DFT results

- monoclinic indium selenoiodide (InSeI) (No. 12): SevenNet-l3i5+D3(BJ) (machine-learned potential) (remark: doubtful: it relaxed to a cell whose proportions differ from the given one's by over 8%) unit-cell volume (Z = 4) 412.6 Å³, volume per atom 34.38 Å³
- tetragonal ordered CdS$_{0.25}$Se$_{0.25}$Te$_{0.5}$ (No. 82): Stillinger-Weber (force field) unit-cell volume (16 atoms) 478.2 Å³
- Cd4Zn3S2Se5 (R3m): DFT-PBEsol volume of the unit cell (hexagonal axes) 833.8 Å³, number of formula units Z 3, volume per atom 19.85 Å³
- monoclinic ordered Rb$_{1.5}$K$_{0.5}$CuSb (No. 6): DFT-HSE06 cell volume V 285.8 Å³, number of atoms in the cell 8
- rhombohedral K$_{4}$PtS$_{2}$ (potassium platinum sulfide) (No. 166): DFT-HSE06 unit cell volume (hexagonal axes, 21 atoms) 644.5 Å³
- hexagonal SrP (strontium phosphide) (No. 189): r2SCAN+rVV10 unit cell volume (12 atoms) 337.7 Å³
- hexagonal lutetium monoselenide (LuSe) (No. 194): DFT-r2SCAN unit cell volume (8 atoms) 178.0 Å³
- orthorhombic ordered AlAs$_{0.2}$Sb$_{0.8}$ (No. 44): DFT-HSE06 cell volume (20 atoms) 559.2 Å³, volume per atom 27.96 Å³
- tetragonal CoSr$_{2}$O$_{2}$Br$_{2}$ (No. 139): DFT-r2SCAN volume of the conventional unit cell (Z = 2) 280.1 Å³
- tetragonal Sr$_{4}$Bi$_{2}$S (strontium bismuth sulfide) (No. 139): r2SCAN0 cell volume V (Z = 2) 528.2 Å³
- monoclinic NbMoGe$_{4}$ (niobium molybdenum germanide) (No. 12): DFT-PBEsol volume of the conventional unit cell 184.6 Å³, number of formula units Z 2, volume per atom 15.39 Å³
- tetragonal HgSnN$_{2}$ (mercury tin nitride) (No. 122): MACE-MPA-0 (machine-learned potential) cell volume (16 atoms) 267.4 Å³, volume per atom 16.71 Å³
- Al2WMo (Fm-3m): PET-MAD-S 1.6 (machine-learned potential) unit cell volume 239.7 Å³, number of atoms in the cell 16
- monoclinic SrCaTe$_{2}$O$_{6}$ (No. 14): DFT-r2SCAN volume of the unit cell 323.6 Å³, number of formula units Z 2
- pyrite-type platinum diantimonide (No. 205): r2SCAN+rVV10 cell volume 271.8 Å³, number of atoms in the cell 12, volume per atom 22.65 Å³
- orthorhombic ordered Hf$_{0.25}$Ti$_{0.75}$Si (No. 47): DFT-PBEsol unit cell volume 118.9 Å³, number of atoms in the cell 8
- IrMnCoSi (F-43m): MACE-MPA-0 (machine-learned potential) unit cell volume 199.9 Å³, number of formula units Z 4
- cubic Na-Cd compound NaCd$_{2}$ (No. 227): DFT-r2SCAN unit cell volume 582.8 Å³, number of formula units Z 8
- monoclinic Al$_{3}$As$_{3}$N$_{8}$ (No. 6): DFT-PBEsol volume of the unit cell (14 atoms) 165.7 Å³
- Mg4La2PtAg (Amm2): DFT-HSE06 conventional cell volume 391.5 Å³, number of atoms in the cell 16, volume per atom 24.47 Å³
- Ti3Ta3Al2C4 (P-3m1): r2SCAN+SOC cell volume V (12 atoms) 155.3 Å³
- KLa6O9 (R-3m): DFT-r2SCAN volume of the unit cell (hexagonal axes) 894.2 Å³, number of atoms in the cell 48
- tetragonal Sr-Ag-In-Sn compound SrAgIn$_{2}$Sn (No. 107): r2SCAN+SOC cell volume (10 atoms) 270.1 Å³, volume per atom 27.01 Å³
- rhombohedral Na$_{2}$MgNi$_{3}$O$_{8}$ (sodium magnesium nickel oxide) (No. 166): r2SCAN+U conventional cell volume (hexagonal axes, Z = 3) 459.9 Å³